Calculated properties

formula	space group	case	lab value	theory	result
TlAgV2O6	C2/c	-	-	r2SCAN	electron effective mass 11.00 m₀
LiI	Fm-3m	-	shear modulus 10.89 GPa (rock salt, single crystal, 295 K, Hill average of single-crystal constants, ultrasonic pulse), Young's modulus 27.45 GPa (NaCl structure, polycrystal, 298 K, Voigt-Reuss-Hill average of single-crystal constants, from single-crystal elastic constants), Poisson's ratio 0.262 (NaCl structure, polycrystal, 298 K, Voigt-Reuss-Hill average of single-crystal constants, from single-crystal elastic constants), C11 28.5 GPa (single crystal, 298 K), C12 14.21 GPa (NaCl structure, single crystal, 298 K, adiabatic, ultrasonic)	SCAN	G_iso 13.5 GPa; effective isotropic Young modulus Y 33.7 GPa; effective isotropic Poisson ratio 0.246; C11 38.2 GPa; C12 14.0 GPa; C13 14.0 GPa
NaScS2	R-3m	constrained to the NaAlS2 lattice	-	PBEsol	computed Eg^dir 2.179 eV
Ti2VMoN2	Imm2	-2% [001] uniaxial strain	-	PBEsol	min. optical phonon freq. at Γ (imag. as negative) 166.4 cm⁻¹